PBEsol predicts that Ag2CdSiSe4 [Pmn21] has a bulk modulus of 55 GPa.
r²SCAN gives YMg4Ga2 [P42/mnm] a bulk modulus of 54 GPa.